Computed values

Within DFT-r2SCAN, La2CoNiC (space group P4/mmm, tetragonal) is found to have a spectral reflectance R(λ) at 450 nm of 47 %, a spectral reflectance R(λ) at 550 nm of 54 %, a spectral reflectance R(λ) at 633 nm of 57 % and a spectral reflectance R(λ) at 650 nm of 57 %.
Within DFT-r2SCAN, Y3Mg3PdPt2 (space group P-62m, hexagonal) is found to have a spectral reflectance R(λ) at 450 nm of 49 %, a spectral reflectance R(λ) at 550 nm of 59 %, a spectral reflectance R(λ) at 633 nm of 57 % and a spectral reflectance R(λ) at 650 nm of 57 %.
Ca2Ni5Ga4 (space group Fmmm, orthorhombic) was studied in DFT-r2SCAN, where its spectral reflectance R(λ) at 450 nm equals 42 %, its spectral reflectance R(λ) at 550 nm equals 53 %, its spectral reflectance R(λ) at 633 nm equals 59 % and its spectral reflectance R(λ) at 650 nm equals 60 %.
Within DFT-r2SCAN, Mg2PdAu2 (space group C2/m, monoclinic) is found to have a spectral reflectance R(λ) at 450 nm of 55 %, a spectral reflectance R(λ) at 550 nm of 70 %, a spectral reflectance R(λ) at 633 nm of 74 % and a spectral reflectance R(λ) at 650 nm of 75 %.
Sc3Se3S (space group I4132, cubic) was studied in DFT-r2SCAN, where its spectral reflectance R(λ) at 450 nm equals 32 %, its spectral reflectance R(λ) at 550 nm equals 33 %, its spectral reflectance R(λ) at 633 nm equals 23 % and its spectral reflectance R(λ) at 650 nm equals 21 %.
Within DFT-r2SCAN, YNi3CuAl (space group P2/m) is found to have a spectral reflectance R(λ) at 450 nm of 54 %, a spectral reflectance R(λ) at 550 nm of 60 %, a spectral reflectance R(λ) at 633 nm of 62 % and a spectral reflectance R(λ) at 650 nm of 63 %.
Mg4ZnIn5 (space group P4/mmm, tetragonal) was studied in DFT-r2SCAN, where its spectral reflectance R(λ) at 450 nm equals 85 %, its spectral reflectance R(λ) at 550 nm equals 88 %, its spectral reflectance R(λ) at 633 nm equals 86 % and its spectral reflectance R(λ) at 650 nm equals 86 %.
Ti3MnPd2Al3 (space group P-62m, hexagonal) was studied in DFT-r2SCAN, where its spectral reflectance R(λ) at 450 nm equals 51 %, its spectral reflectance R(λ) at 550 nm equals 55 %, its spectral reflectance R(λ) at 633 nm equals 56 % and its spectral reflectance R(λ) at 650 nm equals 56 %.